| Crystal | Space group | System | experiment | Theory | Remark | Result |
|---|---|---|---|---|---|---|
| La2Rh3IrAs4 | #115 | - | - | r²SCAN | - | electrons per atom (filled shells, Ir 5d) 7.9; band centre from the Fermi level (filled shells, Ir 5d) -3.04 eV; electrons per atom (filled shells, As 4s) 1.5; band centre from the Fermi level (filled shells, As 4s) -11.99 eV; electrons per atom (filled shells, As 4p) 3.4; band centre from the Fermi level (filled shells, As 4p) -4.39 eV |
| BaY2O4 | #62 | H interstitial (H_{i}) | - | DD-RSH-CAM | - | transition level above valence band (+1/-1) 4.80 eV; transition level below conduction band (+1/-1) 1.37 eV |
| ScW | #129 | - | - | r²SCAN | - | unscreened plasma energy of free electrons 3.59 eV; least unscreened plasma energy over polarisations 2.30 eV; lowest plasmon 13.08 eV; plasmonic quality −ε1/ε2 at 633 nm 0.01; sunlight absorbed by an opaque piece 43 %; daylight through a 10 nm film 25 % |
| YPtAl (100) surface | #62 | outermost layer Y, subsurface Al | - | r²SCAN | - | surface energy 1.49 J/m² |
| SiO2 | #20 | +1.2% shear strain between [100] and [010] | unstrained SiO2 (quartz, P3121): refractive index = 1.5442 (at 589 nm, 293 K); unstrained SiO2 (α-quartz, P3121): exciton binding energy = 0.6 eV (single crystal, approximate, absorption edge minus first exciton peak) | HSE06+BSE | - | binding energy of the lowest direct exciton 1.292 eV; refractive index at 589 nm with excitons 1.542 |
| Zr3Pd | Pm-3n | - | - | PBEsol | - | bulk modulus 125 GPa |
| KCrAlH6 | P-6m2 | - | - | r²SCAN | - | net moment 0.00 μB per atom |
| Bi3Ni4ScO12 | P1 | (011) surface | - | r2SCAN+U+rVV10 | may be polar | surface energy 1.23 J/m² |
| BaCa2PBi | #99 | - | - | WC | doubtful: it includes the strain energy of another functional's geometry | energy of formation -1.00 eV per atom |
| Ba3P3N7 (001) surface | #13 | outermost layer Ba, subsurface PN, from the bulk band edges | - | r²SCAN | - | surface electron affinity 0.28 eV |
| Ca4SbTe3 | #221 | - | - | r2SCAN+rVV10 | - | mean Bader charge (Ca) 1.45 e; mean Bader charge (Sb) -1.52 e; mean Bader charge (Te) -1.43 e |
| GaAl2(PO4)3 | #5 | - | - | r²SCAN | - | bulk modulus 37 GPa |